When a vacant N site in CuAu-ordered Ga0.5Al0.5N is calculated with HSE06, the (0/-) level relative to the valence band maximum is 4.01 eV and the (0/-) level's depth below the conduction band minimum is 0.16 eV. We ran r²SCAN on HfTa2Ir9 in P4/mmm and found that its CIELAB lightness L* is 78, its a* coordinate in CIELAB color space is -2, its CIE b* is -4 and its chroma (C*_ab) is 5. When NiVO3 in P-1 (double counting: following, bands: r2scan, kelvin: 600, wavelength: 633) is calculated with r2SCAN+DMFT at 600 K with a U on the anions (remark: as a metal, which may be false), the E_g from paramagnetic DMFT optics is 0.0 eV, the R(633 nm) from DMFT is 14 %, the DMFT absorption coefficient at 633 nm is 3.2 per μm, the conductivity spectral weight from 0 to 0.5 eV in DMFT, normalised to its band-theory value is 2 %, the DMFT solar absorptance of a flat metal surface is 85 % and the visible light transmittance of a 10 nm metal film (DMFT) is 88 %. When RuZnSi4 in I4/mcm, #140 is calculated with r²SCAN, the Bader partial charge averaged over Ru sites is -1.05 e, the Bader partial charge averaged over Zn sites is 0.38 e and the Bader partial charge averaged over Si sites is 0.17 e. We ran r2SCAN with HSE06 band edges on N on Se's site in Cu2Al2SeS3 in C2 (in the growth that favours it most) (remark: further charges may be stable) and found that its energy of formation for net charge 0 with the electron chemical potential at the VBM is 2.19 eV and its energy of formation for net charge -1 with the electron chemical potential at the VBM is 2.87 eV. When AgCoF3 in P-1, #2 is calculated with r2SCAN+U, the C45 is -0.7 GPa, the C46 is -3.4 GPa and the C56 is -0.3 GPa. We ran r²SCAN on ZnTa2N4 in Fd-3m and found that its Bader partial charge averaged over Zn sites is 1.23 e, its Bader partial charge averaged over Ta sites is 2.64 e and its Bader partial charge averaged over N sites is -1.63 e. When BaCuCoF6 in C2, #5 is calculated with r2SCAN+U, the magnetization M is 0.00 μ_B/atom. We ran r²SCAN on Hf3CoAl3Ge2 in P-62m, #189 and found that its real part of the dielectric function at 633 nm is 7.3 and its ε_2 at 633 nm is 25. We ran r²SCAN on Pd6Cu5Zn in Cmmm, #65 and found that its average Bader volume of Pd is 15.7 Å^3, its average Bader volume of Cu is 10.9 Å^3 and its average Bader volume of Zn is 10.7 Å^3. When Pnma BaCl2(001) on P21/m In6S7(001) is calculated with r2SCAN+rVV10, the ideal work of separation (W_sep) is 0.31 J m-2, the minimum distance across the interface d_min is 2.73 angstrom and the interface dipole barrier is -0.42 eV. We ran r²SCAN on HfPtAl in P-62m, #189 and found that its electric field gradient V_zz at Hf is 15.3 ×10²¹ V/m², its asymmetry parameter of the electric field gradient at Hf is 0.91, its Hf quadrupolar coupling magnitude is 1244 MHz, its highest-frequency Hf NQR line is 243 MHz, its electric field gradient V_zz at Al is 0.52 ×10²¹ V/m² and its asymmetry parameter of the electric field gradient at Al is 0.86.